DFT (PBEsol) predicts that PbSiS2Se2 (C2) has a lowest ω_opt(Γ) (< 0 if imaginary) of 37.44 cm⁻¹, an average linear CTE at 300 K of 13.70 ×10⁻⁶ K⁻¹, an average Grüneisen parameter at 300 K of 0.361, a constant-pressure heat capacity at 300 K of 136.14 J/(mol K) and an entropy at 298.15 K of 224.70 J/(mol K).